DFT results

Within r2SCAN meta-GGA, AlB2-type ZrB2 in P6/mmm is found to have a magnetic moment of 0.00 μB per formula unit. MoGeO4 in Cmmm was studied in GGA-PBE (remark: not the ground state), where its magnetic moment equals 1.15 μB per formula unit. Within GGA-PBEsol, V3Mn4Ga in R-3m is found to have a magnetic moment of 1.91 μB per formula unit. Fe2Pt3Ni2 in Cm was studied in DFT-LDA (remark: another spin order may be lower), where its magnetic moment equals 7.49 μB per formula unit.